## hohmannite (Fe2O(SO4)2·8H2O) (P-1, #2)
r²SCAN+U+rVV10 results
ratio of bulk to shear moduli (K/G): 2.27
longitudinal sound velocity vL: 4.90 km/s
vt: 2.58 km/s
Debye velocity: 2.89 km/s
Debye characteristic temperature: 415 K
minimum lattice thermal conductivity: 1.3 W/(m K)

## triclinic Pt5Ni6 (P1, #1)
r2SCAN results
remark: metallic, and in good metals electrons carry most of the heat
ratio of bulk to shear moduli (K/G): 2.49
longitudinal sound velocity vL: 4.64 km/s
vt: 2.37 km/s
Debye velocity: 2.66 km/s
Debye characteristic temperature: 336 K
minimum lattice thermal conductivity: 0.94 W/(m K)

## monoclinic Ti4Ca3SrO12 (Pm, #6)
r2SCAN results
ratio of bulk to shear moduli (K/G): 1.80
longitudinal sound velocity vL: 8.06 km/s
vt: 4.56 km/s
Debye velocity: 5.07 km/s
Debye characteristic temperature: 671 K
minimum lattice thermal conductivity: 1.9 W/(m K)

## monoclinic ReHgO4 (P21/c, #14)
r²SCAN+rVV10 results
ratio of bulk to shear moduli (K/G): 2.21
longitudinal sound velocity vL: 2.35 km/s
vt: 1.25 km/s
Debye velocity: 1.40 km/s
Debye characteristic temperature: 164 K
minimum lattice thermal conductivity: 0.42 W/(m K)

## orthorhombic Au5Pt (Cmmm, #65)
r2SCAN results
remark: metallic, and in good metals electrons carry most of the heat
ratio of bulk to shear moduli (K/G): 6.63
longitudinal sound velocity vL: 3.27 km/s
vt: 1.16 km/s
Debye velocity: 1.32 km/s
Debye characteristic temperature: 152 K
minimum lattice thermal conductivity: 0.47 W/(m K)

## monoclinic Sn3TeSe3 (P21/m, #11)
r²SCAN+rVV10 results
remark: metallic, and in good metals electrons carry most of the heat
ratio of bulk to shear moduli (K/G): 2.33
longitudinal sound velocity vL: 2.95 km/s
vt: 1.54 km/s
Debye velocity: 1.73 km/s
Debye characteristic temperature: 166 K
minimum lattice thermal conductivity: 0.35 W/(m K)

## orthorhombic CoZrH3 (Cmcm, #63)
r2SCAN results
remark: metallic, and in good metals electrons carry most of the heat
ratio of bulk to shear moduli (K/G): 1.79
longitudinal sound velocity vL: 6.40 km/s
vt: 3.62 km/s
Debye velocity: 4.03 km/s
Debye characteristic temperature: 600 K
minimum lattice thermal conductivity: 1.9 W/(m K)

## La3Rh2 (R-3c)
r2SCAN results
remark: metallic, and in good metals electrons carry most of the heat
ratio of bulk to shear moduli (K/G): 2.99
longitudinal sound velocity vL: 3.21 km/s
vt: 1.54 km/s
Debye velocity: 1.73 km/s
Debye characteristic temperature: 167 K
minimum lattice thermal conductivity: 0.37 W/(m K)

## orthorhombic Cr6HfGe6 (Amm2, #38)
r2SCAN results
remark: metallic, and in good metals electrons carry most of the heat
ratio of bulk to shear moduli (K/G): 1.02
longitudinal sound velocity vL: 5.13 km/s
vt: 3.34 km/s
Debye velocity: 3.66 km/s
Debye characteristic temperature: 443 K
minimum lattice thermal conductivity: 1.1 W/(m K)

## tetragonal NiFe2Hf3 (P4/mmm, #123)
r2SCAN results
remark: metallic, and in good metals electrons carry most of the heat
ratio of bulk to shear moduli (K/G): 2.28
longitudinal sound velocity vL: 4.43 km/s
vt: 2.33 km/s
Debye velocity: 2.60 km/s
Debye characteristic temperature: 309 K
minimum lattice thermal conductivity: 0.81 W/(m K)

## monoclinic VZn2IO7 (Pc, #7)
r2SCAN results
ratio of bulk to shear moduli (K/G): 2.42
longitudinal sound velocity vL: 4.99 km/s
vt: 2.57 km/s
Debye velocity: 2.88 km/s
Debye characteristic temperature: 365 K
minimum lattice thermal conductivity: 1.0 W/(m K)

## monoclinic VIr2Te6 (C2/m, #12)
r2SCAN results
ratio of bulk to shear moduli (K/G): 1.69
longitudinal sound velocity vL: 3.84 km/s
vt: 2.21 km/s
Debye velocity: 2.45 km/s
Debye characteristic temperature: 250 K
minimum lattice thermal conductivity: 0.54 W/(m K)

## ZrCrB4 (Pbam)
r2SCAN results
remark: metallic, and in good metals electrons carry most of the heat
ratio of bulk to shear moduli (K/G): 1.12
longitudinal sound velocity vL: 9.75 km/s
vt: 6.23 km/s
Debye velocity: 6.84 km/s
Debye characteristic temperature: 978 K
minimum lattice thermal conductivity: 2.8 W/(m K)

## monoclinic ordered Ba0.5Sr1.5Pt (C2/m, #12)
r²SCAN+rVV10 results
remark: metallic, and in good metals electrons carry most of the heat
ratio of bulk to shear moduli (K/G): 2.23
longitudinal sound velocity vL: 2.38 km/s
vt: 1.26 km/s
Debye velocity: 1.41 km/s
Debye characteristic temperature: 123 K
minimum lattice thermal conductivity: 0.24 W/(m K)

## WCrIr6 (P-6m2)
r2SCAN results
remark: metallic, and in good metals electrons carry most of the heat
ratio of bulk to shear moduli (K/G): 1.82
longitudinal sound velocity vL: 5.41 km/s
vt: 3.05 km/s
Debye velocity: 3.39 km/s
Debye characteristic temperature: 418 K
minimum lattice thermal conductivity: 1.1 W/(m K)

## tetragonal CuCoCa2N (P4/mmm, #123)
r2SCAN results
remark: metallic, and in good metals electrons carry most of the heat
ratio of bulk to shear moduli (K/G): 1.73
longitudinal sound velocity vL: 5.73 km/s
vt: 3.27 km/s
Debye velocity: 3.64 km/s
Debye characteristic temperature: 417 K
minimum lattice thermal conductivity: 1.0 W/(m K)

## tetragonal AlZnTiZr (P4mm, #99)
r2SCAN results
remark: metallic, and in good metals electrons carry most of the heat
ratio of bulk to shear moduli (K/G): 1.90
longitudinal sound velocity vL: 5.80 km/s
vt: 3.23 km/s
Debye velocity: 3.59 km/s
Debye characteristic temperature: 414 K
minimum lattice thermal conductivity: 1.0 W/(m K)

## tetragonal AuNi2Y2 (P4/mbm, #127)
r2SCAN results
remark: metallic, and in good metals electrons carry most of the heat
ratio of bulk to shear moduli (K/G): 2.81
longitudinal sound velocity vL: 4.08 km/s
vt: 2.00 km/s
Debye velocity: 2.25 km/s
Debye characteristic temperature: 252 K
minimum lattice thermal conductivity: 0.64 W/(m K)

## Hf2MnAl3 (R-3m)
r2SCAN results
remark: metallic, and in good metals electrons carry most of the heat
ratio of bulk to shear moduli (K/G): 1.22
longitudinal sound velocity vL: 5.60 km/s
vt: 3.50 km/s
Debye velocity: 3.86 km/s
Debye characteristic temperature: 447 K
minimum lattice thermal conductivity: 1.1 W/(m K)

## hexagonal SnPdNd (P-62m, #189)
r2SCAN results
remark: metallic, and in good metals electrons carry most of the heat
ratio of bulk to shear moduli (K/G): 2.11
longitudinal sound velocity vL: 4.19 km/s
vt: 2.26 km/s
Debye velocity: 2.52 km/s
Debye characteristic temperature: 264 K
minimum lattice thermal conductivity: 0.60 W/(m K)

## tetragonal Ag3Y2Ca (P4/mmm, #123)
r2SCAN results
remark: metallic, and in good metals electrons carry most of the heat
ratio of bulk to shear moduli (K/G): 2.25
longitudinal sound velocity vL: 3.86 km/s
vt: 2.04 km/s
Debye velocity: 2.28 km/s
Debye characteristic temperature: 234 K
minimum lattice thermal conductivity: 0.53 W/(m K)

## C6H8O4Zn (P-1)
r²SCAN+rVV10 results
ratio of bulk to shear moduli (K/G): 1.97
longitudinal sound velocity vL: 4.17 km/s
vt: 2.30 km/s
Debye velocity: 2.56 km/s
Debye characteristic temperature: 365 K
minimum lattice thermal conductivity: 1.1 W/(m K)

## Y5InSn2 (I4/mcm)
r2SCAN results
remark: metallic, and in good metals electrons carry most of the heat
ratio of bulk to shear moduli (K/G): 1.51
longitudinal sound velocity vL: 4.35 km/s
vt: 2.58 km/s
Debye velocity: 2.86 km/s
Debye characteristic temperature: 277 K
minimum lattice thermal conductivity: 0.56 W/(m K)

## monoclinic LaAs2P3 (P21/m, #11)
r2SCAN results
ratio of bulk to shear moduli (K/G): 1.62
longitudinal sound velocity vL: 4.27 km/s
vt: 2.48 km/s
Debye velocity: 2.76 km/s
Debye characteristic temperature: 291 K
minimum lattice thermal conductivity: 0.65 W/(m K)